Simulation summary

When Rb2CoAs2 (Cmcm) is calculated with GGA-PBE (remark: another spin order may be lower), the net magnetic moment is 1.03 μB per formula unit.
When Fe4Cu5 (I4/mmm) is calculated with rVV10 (remark: another spin order may be lower), the net magnetic moment is 9.83 μB per formula unit.
We ran r²SCAN on TbFe2B2 (I4/mmm) (remark: 4f moments left out; the magnetic order is undecided) and found that its net magnetic moment is 0.00 μB per formula unit.
We ran GGA-PBE on Ce2RuAlO6 (I4/m) (remark: another spin order may be lower) and found that its net magnetic moment is 1.0 μB per formula unit.
When Ca9(HTe)(OH)17 (R3m) is calculated with r2SCAN+rVV10, the net magnetic moment is 0.00 μB per formula unit.
When NdPd3Si2 (C2/m) is calculated with r²SCAN (remark: 4f moments left out), the net magnetic moment is 0.00 μB per formula unit.
We ran r2SCAN+rVV10 on Na3BeH5 (I4/mcm) and found that its net magnetic moment is 0.00 μB per formula unit.
When DyNbB4 (P6/mmm) is calculated with GGA-PBEsol (remark: 4f moments left out), the net magnetic moment is 0.00 μB per formula unit.
We ran r²SCAN on Nb4MnAlSi2 (I4/mcm) and found that its net magnetic moment is 0.00 μB per formula unit.
We ran r²SCAN on Fe3IrN (Pm-3m) and found that its net magnetic moment is 9.48 μB per formula unit.
When KLa2FeO6 (R-3) is calculated with TASK (remark: another spin order may be lower), the net magnetic moment is 3.0 μB per formula unit.
When In7SnV8O28 (C2) is calculated with r2SCAN+U (remark: the magnetic order is undecided), the net magnetic moment is 1.00 μB per formula unit.
When Ba2GdInTe5 (Cmc21) is calculated with r2SCAN+D4 (remark: in its own antiferromagnetic order), the net magnetic moment is 0.00 μB per formula unit.
We ran r2SCAN+rVV10 on KAu4Ga4 (P42/nmc) and found that its net magnetic moment is 0.00 μB per formula unit.
We ran GGA-PBE on DyPd2Ga (Fm-3m) (remark: 4f moments left out) and found that its net magnetic moment is 0.00 μB per formula unit.
We ran AM05 on VIrCoGa (F-43m) and found that its net magnetic moment is 2.00 μB per formula unit.